With r2SCAN+rVV10, we obtain for the tetragonal yttrium disilicide (001)/α-Ge3N4(10-10) interface a shortest distance across of 1.69 Å and an interface dipole of 0.55 eV.

Calculations on I vacancy in rhombohedral BiI3 [R-3] (in equilibrium with the phases into which the crystal would decompose) with r2SCAN+rVV10 with HSE06 band edges (remark: further charges may be stable) yield a formation energy with Fermi level at valence band top (charge +1) of -0.53 eV, a formation energy with Fermi level at valence band top (charge 0) of 1.26 eV and a formation energy with Fermi level at valence band top (charge -1) of 2.83 eV.

With r2SCAN+rVV10 with HSE06 band edges, we obtain for fcc copper(100)/cubic Mg3NF3(100), fit 2 (remark: this method failed a lab check: a barrier's change between two metals on one substrate) an electron barrier of 2.27 eV and a hole barrier of 3.21 eV.

With hybrid DFT (HSE06), we obtain for tetragonal MgNbGa2 [P4/mmm, No. 123] a density of states within about 0.2 eV of the Fermi level of 0.345 states/eV per atom and a mean Fermi velocity of 7.628 10⁵ m/s.

Calculations on orthorhombic Y3CrC3 [Cmcm, No. 63] with DFT (r2SCAN) yield a mean Bader charge (Y) of 1.74 e, a mean Bader charge (Cr) of 0.62 e and a mean Bader charge (C) of -1.94 e.

Calculations on monoclinic Rh2Zn6Ga [C2/m, No. 12] with DFT (r2SCAN) yield an absorption of a small sphere in water (400 to 700 nm) of 16 μm²/μm³ and an absorption of a small sphere in water (700 to 1350 nm) of 6.1 μm²/μm³.

With DFT (r2SCAN), we obtain for tetragonal ZrIrPtIn [I-4m2, No. 119] a mean Bader charge (Zr) of 1.76 e, a mean Bader charge (Ir) of -1.20 e, a mean Bader charge (Pt) of -1.13 e and a mean Bader charge (In) of 0.57 e.

With DFT (r2SCAN), we obtain for Y5Ir4Ag [P4/mmm] a permittivity at 633 nm (ε1) of -9.4 and a permittivity at 633 nm (ε2) of 9.0.

Calculations on Ti2C [Pbcn] with DFT (r2SCAN) yield an interband ε2 (3 eV) of 12 and an interband ε2 (5 eV) of 8.5.

Calculations on triclinic PdW7Se16 [P1, No. 1] with r2SCAN+rVV10 yield a shear modulus of 30 GPa and a Young's modulus of 75 GPa.

With DFT (r2SCAN), we obtain for amorphous 65.3In2O3-24.8SnO2-9.9ZnO (mol%) (remark: a learned potential made the glass) a static dielectric constant of 16.500.

Calculations on monoclinic Ba2BiTaO6 with DFT (r2SCAN) yield a hole mass (at 7° from c) of 0.41 m_e, a hole mass (at 7° from the normal to the bc plane) of 0.45 m_e and a hole mass (along b) of 0.49 m_e.

With optB88-vdW, we obtain for the (11-20) surface of BaSrCuGe [R3m] (10.8 Å film) a density of states within about 0.2 eV of the Fermi level of 0.673 states/eV per atom.

With r2SCAN+rVV10, we obtain for triclinic C16H12ClFN2 [P-1, No. 2] a field gradient Vzz (Cl) of 33.6 ×10²¹ V/m², a field gradient's asymmetry (Cl) of 0.21, a quadrupole coupling size (Cl) of 66.3 MHz, a highest NQR line (Cl) of 33.4 MHz, a field gradient Vzz (F) of 27.4 ×10²¹ V/m² and a field gradient's asymmetry (F) of 0.12.

With hybrid DFT (HSE06), we obtain for a thin (001)-oriented layer of BiAlO3 (about 10 Å thick, orientation given in the ordered crystal's axes, with lanthanum in place of the outermost bismuth) an ionization energy of 6.26 eV.

With r2SCANh, we obtain for orthorhombic Sr5Nb2O10 [Cmc21, No. 36] a volume of 15.3 Å³/atom.

With DFT (r2SCAN), we obtain for Ra2ScAmO6 [Fm-3m] a field gradient Vzz (Ra) of 0.011 ×10²¹ V/m², a field gradient's asymmetry (Ra) of 0.00, a field gradient Vzz (Sc) of 0.007 ×10²¹ V/m², a field gradient's asymmetry (Sc) of 0.00, a quadrupole coupling size (Sc) of 0.037 MHz and a highest NQR line (Sc) of 0.008 MHz.

With HSE06 with spin–orbit coupling, we obtain for rhombohedral In2SeS [R3m, No. 160] a undoped Seebeck coefficient (300 K) of -56 μV/K, a undoped Seebeck coefficient (600 K) of -54 μV/K and a undoped Seebeck coefficient (900 K) of -67 μV/K.

With r2SCAN+rVV10 with HSE06 band edges, we obtain for a Se monovacancy in monoclinic Zn2TeSe [Cm, No. 8] (on the 2a site, fractional coordinates 0.93, 0, 0.29) a zero phonon line (hole capture at charge +1) of 1.30 eV, a mean phonon energy (hole capture at charge +1) of 12 meV and a classical barrier to nonradiative capture (hole capture at charge +1) of 0.02 eV.

With r2SCAN with spin–orbit coupling, we obtain for n-type carriers in cubic Ba2TiSnO6 [Fm-3m, No. 225] a highest power factor over relaxation time (300 K) of 31 ×10¹⁰ W/(m K² s), a highest power factor over relaxation time (600 K) of 43 ×10¹⁰ W/(m K² s) and a highest power factor over relaxation time (900 K) of 46 ×10¹⁰ W/(m K² s).

With DFT (r2SCAN), we obtain for rhombohedral K2EuBe2F8 [R-3m, No. 166] a site moments (Eu) of 6.82 μB.

With DFT (r2SCAN), we obtain for YMg2ZrAu4 [P4/mmm] an electrons per atom (filled shells, Y 4d) of 2.5, a band centre from the Fermi level (filled shells, Y 4d) of -2.64 eV, an electrons per atom (filled shells, Zr 4d) of 3.4, a band centre from the Fermi level (filled shells, Zr 4d) of -2.55 eV, an electrons per atom (filled shells, Au 5d) of 9.6 and a band centre from the Fermi level (filled shells, Au 5d) of -5.04 eV.

With r2SCAN+rVV10, we obtain for P63/mmc AuSn(10-10) on Pnma CaSnO3(010) a shortest distance across of 2.10 Å and an interface dipole of 0.0245 eV.

With DFT (r2SCAN), we obtain for Y3Pd2AgIn3 [P-62m] a root mean square Fermi speed of 0.45 ×10⁶ m/s, a coupling weighted logarithmic mean phonon energy of 11 meV, a coupling weighted root mean square phonon energy of 13 meV, a lambda times mean square phonon energy of 68 meV², a phonon energy below which half of lambda lies of 12 meV and a highest phonon energy of 23 meV.